DFT results

| crystal | symmetry | functional | compression modulus [GPa] |
|---|---|---|---|
| Y3Cu5 | Cmcm | r2SCAN | 77 |
| CsKSn<sub>2</sub>O<sub>3</sub> | R-3m | r2SCAN+rVV10 | 35 |